* B2 AlPt (Pm-3m): DFT-PBEsol (remark: doubtful) average electron speed at the Fermi level 9.174 10⁵ m/s
* Sc3Mn2RhGe3 (Amm2): DFT (r2SCAN) (remark: metallic, and in good metals electrons carry most of the heat) ratio of bulk modulus to shear modulus 1.56, P-wave velocity VP 5.70 km/s, transverse elastic wave velocity vt 3.35 km/s, Debye-averaged speed of sound 3.72 km/s, TD 430 K, κ_min 1.0 W/(m K)
* RuNi5Si6 (Pmm2): DFT (r2SCAN) Debye temperature from elastic wave velocities 549.7 K
* LaScAs2 (R-3m): DFT (r2SCAN) EFG asymmetry parameter η at the As site 0.00, absolute value of the nuclear quadrupole coupling constant of arsenic 2.01 MHz, highest-frequency As NQR line 1.01 MHz